Computed values

Calculations on Au₃AsS₃ (R3c, rhombohedral) with r2SCAN+SOC yield an intrinsic carrier concentration at 900 K of 4.8e+15 cm⁻³.

Calculations on ordered ZnTe₀.₈Se₀.₂ (P3m1, trigonal) with r2SCAN+SOC (remark: The undoped crystal's own electrons and holes change the coefficient by 10 μV/K or more up to 10¹⁸ per cm³ at 900 K, and the second set's often at heavier doping and lower temperature too. Those values hang on the gap, and on giving electrons and holes the same relaxation time. r2SCAN usually makes a gap too narrow. HSE06 gives these bands a gap of 1.22 eV) yield an undoped electrical conductivity over relaxation time at 600 K of 0.00091 ×10¹⁸ per Ω m s and an undoped electrical conductivity over relaxation time at 900 K of 0.020 ×10¹⁸ per Ω m s.

With DFT-PBEsol, we obtain for VTiCN (P4/nmm) (remark: without LO-TO splitting) a highest phonon wavenumber at q = 0 (without LO–TO splitting) of 683 cm^-1.

With DFT-r2SCAN, we obtain for SrMgZnN2 (I4mm) an a-axis length of 3.626 angstrom, a length of lattice vector c of 12.30 angstrom, a theoretical density of 4.216 g/cm3 and a ⟨d_NN⟩ of 1.997 angstrom.

Calculations on MoPSb (Cmc2₁, orthorhombic) ((100) plane strained biaxially by -1.6%) with DFT-PBEsol yield a theoretical bandgap energy of 0.00 eV.

Calculations on the (10-11) surface of La3TiBi5 (P63/mcm) (ending in half a plane of LaBi over Bi) with r2SCAN+rVV10 yield an electron work function of 3.91 eV.

With DFT-HSE06, we obtain for Al on Ge's site in LiAlGe (F-43m) an ε(0/-) − E_v of 0.02 eV and an E_c − ε(0/-) of 0.40 eV.

Calculations on Ba₃Sc₂Bi₄ (C2/m, monoclinic) with r2SCAN+rVV10 yield a theoretical bandgap energy of 0.52 eV.

With r2SCAN+rVV10 and r2SCAN, we obtain for MgSb2F12 (C2) a Frohlich constant for electrons of 3.57, a polaron binding energy for electrons of 192 meV, an electron-polaron mass m_pol of 1.7 mₑ and an effective LO phonon energy ħω_LO of 51 meV.

With r2SCAN+rVV10 with HSE06 band edges, we obtain for F substituting for Te in ZrOTe (P4/nmm, tetragonal) (remark: further charges may be stable) an ε(+/0) − E_v of 1.25 eV and an E_c − ε(+/0) of 0.04 eV.

Calculations on Ruddlesden–Popper Cs₂SnI₂Cl₂ with r2SCAN+rVV10 shifted to the HSE06 gap yield a theoretical excess of the optical onset over the energy gap of 0.00 eV, an E_onset (direct absorption, α = 10/μm) of 3.08 eV, a coefficient of direct absorption for 589 nm light of 5.4 per μm and an ideal PCE at 0.5 μm absorber thickness (direct transitions only) of 22.2 %.

Calculations on KNaAs₃ (Fmmm, orthorhombic) with r2SCAN+rVV10 yield a m*_h,a of 0.43 mₑ, a b-axis hole effective mass of 0.44 mₑ and a hole mass parallel to the c-axis of 1.0 mₑ.

Calculations on Ge vacancy in Mg2GeSe4 (Pnma) with r2SCAN with HSE06 band edges (remark: further charges may be stable) yield a 0–0 transition energy for hole capture starting from charge state 0 of 1.28 eV.

With r2SCAN with HSE06 band edges, we obtain for Sn substituting for Bi in Ca₂AgBiS₄ (Fmm2, orthorhombic) (at the defect's most favorable μ limit) a formation energy at the VBM for charge state +1 of -0.18 eV and a formation energy at the VBM for charge state -1 of 1.08 eV.

With DFT-r2SCAN, we obtain for TaFeB (Pmma, orthorhombic) a shortest B–B distance of 1.88 angstrom, a first-neighbor distance r(Fe–B) of 2.15 angstrom and a first-neighbor distance r(Ta–B) of 2.39 angstrom.

With r2SCAN+U+rVV10, we obtain for Li2Ni4O5 (P-3m1) (remark: the magnetic order is undecided) a maximum local moment m_max of 1.68 μB and a magnetic energy difference ΔE = E_other − E_FM (lowest-energy other order) of -81 meV per magnetic atom.

With DFT-r2SCAN, we obtain for CaIrSn (P6̄2m, hexagonal) a DOS at the Fermi level of 0.48 per eV per atom.

With B3LYP, we obtain for LiTlO (Pmmn, orthorhombic) a theoretical bandgap energy of 1.80 eV.

Calculations on ordered Mg₀.₇₅Hg₀.₂₅O (P6̄m2, hexagonal) with SevenNet-0 (machine-learned potential) yield a lowest zone-centre optic mode frequency (negative when imaginary) of -149.0 cm^-1.

Calculations on V at infinite dilution in Y₁₆VRh₁₅ (Fm3̄m, cubic) with DFT-r2SCAN yield an enthalpy of solution of the dopant of 0.73 eV, a dopant solution enthalpy ΔH_sol at the solid solubility limit of 0.77 eV, a dopant relaxation volume of 5.2 Å3 and a dopant–vacancy binding energy of -0.38 eV.

Calculations on Ta₅Mo₄Cr (P4/mmm, tetragonal) with DFT-r2SCAN yield a volume-specific absorption cross-section σ_abs/V of a small sphere in H₂O (400–700 nm) of 13 μm²/μm³ and a volume-specific absorption cross-section σ_abs/V of a small sphere in H₂O (700–1350 nm) of 4.7 μm²/μm³.

Calculations on NaY₂AgSe₄ (P2/m, monoclinic) with DFT-PBEsol (remark: without LO-TO splitting) yield a highest phonon wavenumber at q = 0 (without LO–TO splitting) of 217 cm^-1.

With r2SCAN+rVV10 shifted to the HSE06 gap, we obtain for CsAg₂SbSe₄ (I222, orthorhombic) a n_a(589 nm) of 2.87, a refractive index along the b axis at 589 nm of 2.87 and a n (E ∥ c, λ = 589 nm) of 2.68.

With DFT-PBEsol, we obtain for Li₄Mg₂Cd₂BiSb₃ (Fmm2, orthorhombic) an average electron effective mass of 0.06 mₑ.

With r2SCAN with HSE06 band edges, we obtain for a native O interstitial in Bi₆SeO₁₂ (R3̄, rhombohedral) a zero-phonon line (ZPL) for electron capture at q = 0 of 1.89 eV, a d_FC (electron capture, initial charge state 0) of 0.83 eV, an average phonon energy ⟨ħω⟩ for electron trapping at a defect of charge 0 of 57 meV, a Huang–Rhys factor (lower bound) for electron capture in the 0 charge state of 14.6 and an emission peak energy for radiative electron capture in charge state 0 of 1.06 eV.

Calculations on Y₂MgAg (P4/mmm, tetragonal) with DFT-r2SCAN (remark: metallic, and in good metals electrons carry most of the heat) yield an electronic part of the thermal conductivity at 300 K derived from the electrical resistivity via the W–F law of 18 W/(m·K), a B/G ratio of 1.76, a longitudinal elastic wave velocity (v_l) of 4.39 km/s, a speed of sound (transverse waves) of 2.50 km/s, a Debye-averaged speed of sound of 2.78 km/s, a Debye temperature T_D of 281 K and a κ_L,min of 0.60 W/(m·K).

With DFT-r2SCAN, we obtain for Sc₆FeAs₂ (P6̄2m, hexagonal) a reflectivity (450 nm) of 35 %, a reflectivity (550 nm) of 44 %, a reflectivity (633 nm) of 46 % and a reflectivity (650 nm) of 47 %.

Calculations on PbMg₃SSe₃ (Pmm2, orthorhombic) with DFT-r2SCAN yield a volume per atom of 28.0 Å³/atom.

Calculations on Pd2Pt5In (Pbam) with DFT-r2SCAN yield an electric field gradient V_zz at Pd of 2.01 ×10²¹ V/m², a magnitude of e²qQ/h at the Pd site of 32.1 MHz, a maximum palladium nuclear quadrupole resonance (NQR) frequency of 9.50 MHz, an electric field gradient V_zz at In of -2.42 ×10²¹ V/m² and an EFG asymmetry parameter η at the In site of 0.33.

Calculations on tritin tetroxide (Pbam, orthorhombic) with DFT-r2SCAN yield a first-neighbor distance r(Sn–O) of 2.06 angstrom.

With DFT-r2SCAN, we obtain for WNi6Rh (I4/mmm) a logarithmic derivative of the magnetic moment with respect to volume of 3.16 and a bulk modulus under hydrostatic loading of 238 GPa.

With DFT-r2SCAN, we obtain for Zn2Si (Fm-3m) an a-axis length of 5.839 angstrom, a theoretical density of 5.299 g/cm3, a ⟨d_NN⟩ of 2.529 angstrom, a d_min(Zn–first shell) of 2.529 angstrom and a maximum first-shell Zn–neighbour separation r_max of 2.529 angstrom.